Computed values

Compound & Symmetry & Functional & Result \\
\hline
MgO2Sn & P4mm & DFT-LDA & volume of the unit cell (Z = 1) 66.53 Å³ \\
HS & P4_12_12 & DFT-LDA & cell volume (Z = 8) 214.5 Å³ \\